Computed values

When tetragonal lithium nickel iron oxide (LiNi$_2$FeO$_4$) in #139 is calculated with r2SCAN+rVV10, the cell volume (Z = 2) is 140.0 Å³ and the volume per atom is 8.750 Å³.

We ran DFT (PBE) on rhombohedral zinc aluminum antimonide (Zn$_6$AlSb) in #166 and found that its cell volume (hexagonal axes) is 437.1 Å³, its number of atoms in the cell is 24 and its volume per atom is 18.21 Å³.

When triclinic ordered Se$_2$I$_{0.5}$Br$_{0.5}$ in #1 is calculated with rev-vdW-DF2, the cell volume is 349.3 Å³ and the number of atoms in the cell is 12.

We ran DFT (PBEsol) on cubic Au$_3$Cd intermetallic in #221 and found that its cell volume (Z = 1) is 70.14 Å³.

When orthorhombic LaSeBr in #62 is calculated with r2SCAN+rVV10, the cell volume is 339.0 Å³ and the number of formula units Z is 4.

When RhB in P63/mmc is calculated with LAK, the cell volume (4 atoms) is 41.58 Å³.

When tetragonal titanium nickel silicide (TiNi$_2$Si$_2$) in #139 is calculated with HSE06 hybrid DFT, the cell volume is 126.3 Å³ and the number of formula units Z is 2.

When BaIr2B2 in I4/mmm is calculated with r2SCAN meta-GGA, the cell volume is 177.6 Å³, the number of formula units Z is 2 and the volume per atom is 17.76 Å³.

We ran DFT (PBEsol) on monoclinic ordered Sn$_{0.5}$Si$_{0.5}$O$_2$ in #4 and found that its cell volume (12 atoms) is 176.3 Å³.

When CrCoB in Ima2 is calculated with DFT (PBE), the cell volume is 107.3 Å³ and the number of formula units Z is 4.

We ran r2SCAN+rVV10 on In3Sn3Se8 in R-3m and found that its cell volume (hexagonal axes, 42 atoms) is 1193 Å³.

When Mg2Hg2S3Se in R3m is calculated with r2SCAN meta-GGA, the cell volume (hexagonal axes) is 603.9 Å³ and the number of formula units Z is 3.

We ran r2SCAN+rVV10 on tetragonal In$_4$As$_3$Te in #121 and found that its cell volume (16 atoms) is 497.9 Å³ and its volume per atom is 31.12 Å³.

We ran r2SCAN meta-GGA on tetragonal silver gallium telluride (AgGaTe$_2$) in #140 and found that its cell volume is 427.7 Å³ and its number of atoms in the cell is 16.

We ran DFT-LDA on tetragonal ZnHg$_4$Se$_4$Te in #119 and found that its cell volume is 556.9 Å³, its number of atoms in the cell is 20 and its volume per atom is 27.85 Å³.

When triclinic Cd$_2$Zn$_4$SeS$_5$ in #1 is calculated with SevenNet-l3i5+D3(BJ) (machine-learned potential), the cell volume (12 atoms) is 261.5 Å³.